Q: What does DFT-HSE06 give for InP?
A: The computed E$_g$^dir is 1.36 eV.
Experimentally, it has a band gap of 1.41 eV (direct).

Q: What does DFT-HSE06 give for In2WO6 (P212121)?
A: The computed E$_g$^dir is 4.20 eV, the computed band gap in the presence of spin-orbit coupling is 4.12 eV and the computed E$_g$^dir (with SOC) is 4.12 eV.

Q: What does DFT-HSE06 give for Cu$_2$FeSiS$_4$ (Pmn2$_1$, orthorhombic)?
A: The computed E$_g$^dir is 2.61 eV.

Task: estimate the DFT-HSE06 result for Cs$_2$RuBr$_2$Cl$_4$ (I4/mmm, tetragonal).
Answer: computed E$_g$^dir 1.78 eV

Task: estimate the DFT-HSE06 result for BaCd2Ti2O7 (Imm2).
Answer: computed E$_g$^dir 4.10 eV and computed band gap in the presence of spin-orbit coupling 3.28 eV

Task: estimate the DFT-HSE06 result for KLu$_2$CuS$_4$ (Cmcm, orthorhombic).
Answer: computed E$_g$^dir 2.19 eV and computed band gap in the presence of spin-orbit coupling 2.01 eV

Q: What does DFT-HSE06 give for K$_2$TbDySe$_4$ (P2/m, monoclinic) (remark: 4f levels left out)?
A: The computed E$_g$^dir is 2.69 eV.

Q: What does DFT-r2SCAN give for AgAsS$_2$ (R$\bar{3}$, rhombohedral)?
A: The computed E$_g$^dir is 1.83 eV.
Experimentally, AgAsS2 (phase not stated) has a smallest direct gap of 2.14 eV (293 K, photoconductivity spectral maximum).

Q: What does DFT-HSE06 give for Sc$_4$C$_3$ (R$\bar{3}$m, rhombohedral)?
A: The computed E$_g$^dir is 0.71 eV.

Q: What does DFT-HSE06 give for Pb(SeO$_3$)$_2$ (P2$_1$/c, monoclinic)?
A: The computed E$_g$^dir is 3.09 eV.

Q: What does DFT-r2SCAN give for BaPtS$_3$ (Pnma, orthorhombic)?
A: The computed E$_g$^dir is 1.24 eV.

Q: What does DFT-HSE06 give for SbHCl$_6$ (P$\bar{1}$, triclinic)?
A: The computed E$_g$^dir is 3.32 eV, the computed band gap in the presence of spin-orbit coupling is 3.25 eV and the computed E$_g$^dir (with SOC) is 3.32 eV.